formula	symmetry	method	vibrational entropy (50 K) [J/(mol K)]	vibrational entropy (100 K) [J/(mol K)]	vibrational entropy (200 K) [J/(mol K)]	vibrational entropy (298 K) [J/(mol K)]	vibrational entropy (600 K) [J/(mol K)]	vibrational entropy (1000 K) [J/(mol K)]
CH3NH3F	R3m	r2SCAN+rVV10	10.8	34.2	72.9	101.7	171.0	243.0